Zr0.75Hf0.25CuSi2 in P4/nmm, random alloy; r2SCAN meta-GGA; ⟨dNN(Zr–Cu)⟩: 3.03 Å; ⟨dNN(Zr–Si)⟩: 2.79 Å; ⟨dNN(Hf–Cu)⟩: 3.02 Å; ⟨dNN(Hf–Si)⟩: 2.77 Å
Mo0.5Mn0.5O2 in P4_2/mnm, random alloy; r2SCAN+U; ⟨dNN(Mo–O)⟩: 1.98 Å; ⟨dNN(Mn–O)⟩: 2.02 Å
Nb0.75Mn0.25Rh in P4/mmm, random alloy; r2SCAN meta-GGA; average Nb–Nb nearest-neighbor distance: 2.87 Å; ⟨dNN(Nb–Mn)⟩: 2.90 Å; ⟨dNN(Nb–Rh)⟩: 2.77 Å; average Mn–Mn nearest-neighbor distance: 2.91 Å; ⟨dNN(Mn–Rh)⟩: 2.71 Å
Fe0.5Co0.5Si in P213, random alloy; r2SCAN meta-GGA; average Fe–Fe nearest-neighbor distance: 2.72 Å; ⟨dNN(Fe–Co)⟩: 2.71 Å; ⟨dNN(Fe–Si)⟩: 2.36 Å; average Co–Co nearest-neighbor distance: 2.69 Å; ⟨dNN(Co–Si)⟩: 2.37 Å